crystal & symmetry & functional & result \\
\hline
trigonal Cr$_4$HfSe$_8$ & P-3m1 & DFT-PBEsol & unit cell volume 253.4 Å³; number of atoms in the cell 13 \\
tetragonal VCr$_8$ & I4/mmm & DFT-PBEsol & unit cell volume (18 atoms) 203.6 Å³ \\
monoclinic CsIn$_5$S$_8$ & C2/m & DFT-r2SCAN & unit cell volume 684.3 Å³; number of formula units Z 2; volume per atom 24.44 Å³ \\
Cs3RbO4 & C2 & DFT-PBEsol & unit cell volume 389.0 Å³; number of formula units Z 2 \\
orthorhombic Sc$_2$HfN$_3$ & Immm & DFT-r2SCAN & unit cell volume (Z = 2) 136.9 Å³; volume per atom 11.40 Å³ \\
LiGaSe2 & P3m1 & MS2 & unit cell volume 93.37 Å³; number of atoms in the cell 4 \\
cubic Hf$_3$Sn & Pm-3n & PET-OMat-S (machine-learned potential) & unit cell volume (Z = 2) 174.7 Å³ \\
TaAlN & P4/nmm & DFT-r2SCAN & unit cell volume 78.70 Å³; number of formula units Z 2; volume per atom 13.12 Å³ \\
1T-hafnium disulphide & P-3m1 & DFT (LDA) & unit cell volume (Z = 1) 60.85 Å³ \\
orthorhombic Zr$_3$IrN & Cmcm & DFT-r2SCAN & unit cell volume (20 atoms) 338.8 Å³; volume per atom 16.94 Å³ \\
orthorhombic SiH$_3$BrClF & Pnma & HSE06+D3(BJ) & unit cell volume (28 atoms) 528.0 Å³ \\
BAl2As2Sb & P3m1 & DFT-PBEsol & unit cell volume 130.5 Å³; number of atoms in the cell 6 \\
monoclinic RbSiH$_2$ & C2 & N12-SX & unit cell volume (16 atoms) 382.9 Å³ \\
PrHoAl4 & P6/mmm & BEEF-vdW & unit cell volume 131.5 Å³; number of formula units Z 1 \\
rhombohedral Cd$_4$SnSSe$_4$ & R3m & BEEF-vdW & unit cell volume (hexagonal axes) 735.9 Å³; number of atoms in the cell 30; volume per atom 24.53 Å³ \\
ZnSeO3 & Pbca & B3LYP & unit cell volume (Z = 8) 592.0 Å³; volume per atom 14.80 Å³ \\
orthorhombic ordered AgCl$_{0.5}$I$_{0.5}$ & Amm2 & rev-vdW-DF2 & unit cell volume 192.8 Å³; number of atoms in the cell 8 \\
Li4Ni3Mn3W2O16 & Cm & r²SCAN+U & unit cell volume 570.6 Å³; number of formula units Z 2 \\
rhombohedral Na$_2$TlAgF$_6$ & R3 & DFT-r2SCAN & unit cell volume (hexagonal axes, Z = 3) 441.0 Å³; volume per atom 14.70 Å³ \\
trigonal TaW$_3$S$_3$Se$_5$ & P3m1 & rev-vdW-DF2 & unit cell volume (Z = 1) 238.9 Å³ \\
tetragonal Li$_2$MgCdSb$_2$ & P-4m2 & DFT-HSE06 & unit cell volume 147.3 Å³; number of formula units Z 1 \\
In6PAs4Sb & P3m1 & PET-OMat-S (machine-learned potential) & unit cell volume (12 atoms) 362.9 Å³ \\
monoclinic Ag$_4$TiTe$_3$S & Cm & DFT-r2SCAN & unit cell volume 494.9 Å³; number of atoms in the cell 18 \\
CaCrO4 & Imma & DFT-PBEsol & unit cell volume (Z = 4) 331.9 Å³ \\
double perovskite Ba$_2$EuSbO$_6$ & - & PBE0 & unit cell volume 611.6 Å³; number of formula units Z 4 \\
rhombohedral Ba$_8$Te$_4$Se$_3$S & R-3m & r²SCAN+rVV10 & unit cell volume (hexagonal axes) 1872 Å³; number of formula units Z 3; volume per atom 39.01 Å³ \\
tetragonal Ti$_4$GeSi$_7$ & P4mm & DFT-HSE06 & unit cell volume 170.7 Å³; number of formula units Z 1 \\
Tl4BrCl3 & Pm-3m & MACE-MPA-0 (machine-learned potential) & unit cell volume (8 atoms) 288.2 Å³; volume per atom 36.02 Å³ \\
tetragonal thallium tetracyanoborate & I4$_1$/a & DFT-r2SCAN & unit cell volume (Z = 4) 710.8 Å³ \\
NbN & Fm-3m & PET-MAD-S 1.6 (machine-learned potential) & unit cell volume (Z = 4) 86.33 Å³ \\
orthorhombic LiPbCl$_3$ & Cmcm & DFT-r2SCAN & unit cell volume (20 atoms) 452.2 Å³ \\
tetragonal TiPd$_5$Sb & P4/mmm & DFT-HSE06 & unit cell volume 116.1 Å³; number of atoms in the cell 7; volume per atom 16.58 Å³ \\